DFT results

CuNi4Y (P-6m2, No. 187) | r2SCAN | unit cell volume 80.64 Å³ | number of atoms in the cell 6
L12 ScPt3 (Pm-3m) | PBEsol | unit cell volume (4 atoms) 61.52 Å³
HgSn2Pb3Te6 (C2/m, No. 12) | SG4 | unit cell volume (Z = 2) 747.4 Å³
CsTeO2F (Cm, No. 8) | r2SCANh | unit cell volume (Z = 2) 211.9 Å³ | volume per atom 21.19 Å³
GaNb3N6 (Pnma) | r2SCAN | unit cell volume 475.2 Å³ | number of formula units Z 4 | volume per atom 11.88 Å³
Ga3Co2Mn (P4/mmm, No. 123) | HSEsol (remark: doubtful: the run may have ended in a false, metastable or unconverged electronic or spin state) | unit cell volume 73.87 Å³ | number of atoms in the cell 6 | volume per atom 12.31 Å³
Pb2Cl3F (C2/m, No. 12) | r2SCAN+rVV10 | unit cell volume 644.2 Å³ | number of formula units Z 4 | volume per atom 26.84 Å³
Ga2In2PAs2Sb (Pmm2, No. 25) | PET-OMat-S (machine-learned potential) | unit cell volume (8 atoms) 218.8 Å³
Co2Ga2Rh3Te8 (P-3m1) | r2SCAN+rVV10 | unit cell volume (Z = 1) 353.1 Å³
NbPd2 (Immm) | GAM | unit cell volume 97.20 Å³ | number of atoms in the cell 6
Zn10Pd9 (Immm, No. 71) | r2SCAN | unit cell volume 529.0 Å³ | number of atoms in the cell 38 | volume per atom 13.92 Å³
U3Tl10K2O15 (C2/m, No. 12) | r2SCAN | unit cell volume (Z = 2) 1186 Å³ | volume per atom 19.76 Å³
Sn2LaCsO6 (I-42m, No. 121) | PBE | unit cell volume 296.9 Å³ | number of formula units Z 2
Co3Ru3TiTa (P4mm, No. 99) | PBEsol | unit cell volume (Z = 1) 101.6 Å³
AlCoMoW (F-43m, No. 216) | HSE06 | unit cell volume 221.1 Å³ | number of atoms in the cell 16
Co3PO4F3 (R3, No. 146) | vdW-DF-cx | unit cell volume (hexagonal axes) 413.9 Å³ | number of formula units Z 3 | volume per atom 12.54 Å³